Simulation summary

[r²SCAN+rVV10 with HSE06 band edges] In2Se3-tet/PtSe2 heterobilayer: conduction band step from the bottom layer to the top layer = 0.101 eV
[r²SCAN+rVV10 with HSE06 band edges] PbO/BiITe heterobilayer: conduction band step from the bottom layer to the top layer = 2.69 eV
[r²SCAN+rVV10 with HSE06 band edges] HfSe2/MoS2 heterobilayer: conduction band step from the bottom layer to the top layer = -0.578 eV
[r²SCAN+rVV10 with HSE06 band edges] MgI2/SnSe heterobilayer: conduction band step from the bottom layer to the top layer = 0.608 eV
[r²SCAN+rVV10 with HSE06 band edges] MgPSe3/BiOBr heterobilayer: conduction band step from the bottom layer to the top layer = 1.318 eV